Q: What does r²SCAN+rVV10 give for monoclinic TiSe<sub>3</sub> (#11)?
A: The field gradient Vzz (Ti) is 0.51 ×10²¹ V/m², the field gradient's asymmetry (Ti) is 0.54, the quadrupole coupling size (Ti) is 3.04 MHz and the highest NQR line (Ti) is 0.630 MHz.

Task: estimate the PBEsol+DMFT result for a (0001)-cut slab of Pd<sub>3</sub>Ni (thickness of about 9 Å, with substitution of the outermost Pd by Pt).
Answer: largest lasting moment of a d shell in the paramagnet 0.844 μB and largest instantaneous moment of a d shell 1.095 μB

Q: What does r²SCAN+rVV10 give for triclinic C<sub>7</sub>H<sub>12</sub>ClNO<sub>3</sub>S (#2)?
A: The energy above hull is 161 meV/atom, the cohesive energy is 4.41 eV/atom and the density is 1.54 g/cm³.

Q: What does r²SCAN+rVV10 give for trigonal Rb<sub>3</sub>NaMg<sub>2</sub>Br<sub>8</sub> (#164)?
A: The hole mass (in the ab plane) is 2.9 m_e and the hole mass (along c) is 36 m_e.

Q: What does DFT (r2SCAN) give for CaSc2S4 (Cmcm)?
A: The energy above hull is 10 meV/atom, the cohesive energy is 5.40 eV/atom and the density is 2.95 g/cm³.

Task: estimate the hybrid DFT (HSE06) result for rhombohedral ZrNI (#166).
Answer: electronic permittivity 6.36, refractive index 2.52, birefringence 0.240, reflectance below the gap 0.187 and electronic polarisability 9.67 Å³ per formula unit

Task: estimate the SevenNet-0 (machine-learned potential) result for hexagonal AuRhO<sub>2</sub> (#194).
Answer: volume 13.3 Å³ per atom

Q: What does HISS give for a sheet of Ni3GaTe2?
A: The density of states within about 0.2 eV of the Fermi level is 0.368 states/eV per atom.

Task: estimate the DFT (r2SCAN) result for orthorhombic Cr<sub>3</sub>FeB<sub>2</sub> (#42).
Answer: bulk modulus 249 GPa

Task: estimate the rMS-RPBEl result for monoclinic Sn<sub>3</sub>Ge<sub>2</sub>SiN<sub>8</sub> (#8).
Answer: theoretical widest gap near the Fermi level 0.835 eV and theoretical gap between filled and empty levels 0.835 eV

Q: What does DFT (r2SCAN) give for Al in dilute solid solution in fluorite-type PtSn<sub>2</sub> (remark: it replaces Sn)?
A: The heat of solution at saturation is 0.15 eV and the change of volume is -10.4 Å³ per solute atom.

Task: estimate the DFT (r2SCAN) result for monoclinic MgZrZn<sub>11</sub> (#12).
Answer: interband ε2 (0.5 eV) 49, interband ε2 (0.75 eV) 42, interband ε2 (1 eV) 42, interband ε2 (1.25 eV) 33, interband ε2 (1.5 eV) 33 and interband ε2 (2 eV) 34

Q: What does DFT (r2SCAN) give for Y2Si (Cmcm)?
A: The field gradient Vzz (Si) is -3.16 ×10²¹ V/m² and the field gradient's asymmetry (Si) is 0.40.

Task: estimate the hybrid DFT (HSE06) result for the (11-1) surface of CuInTeS (Cc) (ending in Te over In, from the bulk band edges).
Answer: surface ionization energy 5.39 eV

Task: estimate the r²SCAN+SOC result for conduction electrons in antiperovskite Sr<sub>3</sub>BiN (remark: The undoped crystal's own electrons and holes change the coefficient by 10 μV/K or more up to 10¹⁸ per cm³ at 600 K and up to 10¹⁹ at 900 K, and the second set's often at heavier doping and lower temperature too. Those values hang on the gap, and on giving electrons and holes the same relaxation time. r2SCAN usually makes a gap too narrow. HSE06 gives these bands a gap of 0.58 eV).
Answer: highest power factor over relaxation time (with a coefficient of at least 100 microvolt per K, 900 K) 26 ×10¹⁰ W/(m K² s)

Q: What does DFT (r2SCAN) give for monoclinic Zr<sub>2</sub>Cu<sub>7</sub> (#12) (remark: metallic, and in good metals electrons carry most of the heat)?
A: The bulk over shear modulus is 2.89, the longitudinal sound speed is 5.13 km/s, the transverse sound speed is 2.50 km/s, the mean sound speed is 2.81 km/s, the Debye temperature is 349 K and the minimum lattice thermal conductivity is 0.98 W/(m K).

Q: What does r²SCAN+rVV10 give for orthorhombic CuAs<sub>4</sub>S<sub>3</sub>Cl (#57)?
A: The shear modulus is 9.8 GPa, the Young's modulus is 24.7 GPa, the Poisson ratio is 0.25, the density is 3.81 g/cm³, the hydrostatic bulk modulus is 16.5 GPa and the universal anisotropy index is 0.33.

Q: What does r²SCAN+U give for orthorhombic V<sub>3</sub>O<sub>5</sub>F (#31)?
A: The rms displacement at 298 K (F, a) is 0.074 Å, the rms displacement at 298 K (F, b) is 0.088 Å and the rms displacement at 298 K (F, c) is 0.086 Å.

Task: estimate the DFT (r2SCAN) result for monoclinic CaAl<sub>2</sub>O<sub>4</sub> (#11).
Answer: energy above hull 0.0 meV/atom, cohesive energy 6.27 eV/atom and density 3.63 g/cm³
As measured, CaAl2O4 (P21/c) has a density of 2.98 g/cm³.

Task: estimate the r²SCAN+SOC result for tetragonal Mn<sub>2</sub>NbGa (#123).
Answer: orbital moments (spins along a, Nb) -0.021 μB

Q: What does DFT (r2SCAN) give for cubic HgCr<sub>4</sub>Se<sub>8</sub> (#216)?
A: The site moments (Cr) is 2.83 μB.

Q: What does DFT (r2SCAN) give for rhombohedral Sc<sub>4</sub>Rh<sub>2</sub>PdCu (#166)?
A: The elastic constant (C11) is 190 GPa, the elastic constant (C12) is 98.5 GPa, the elastic constant (C13) is 94.8 GPa, the elastic constant (C33) is 193 GPa, the elastic constant (C44) is 41.0 GPa and the elastic constant (C14) is -6.0 GPa.

Q: What does r²SCAN+rVV10 give for a Pt(001) coating on Ti-terminated 211 MAX-structured Ti<sub>2</sub>AlN(0001) (remark: this method failed its lab check)?
A: The work of separation is 6.56 J/m², the work of adhesion (at most twice the metal's surface energy) is 5.00 J/m² and the contact angle is 0 degrees.

Q: What does DFT (r2SCAN) give for the (0001) surface of AgIn5Hf2(BO3)8 (P63/m)?
A: The surface ionization energy is 5.22 eV.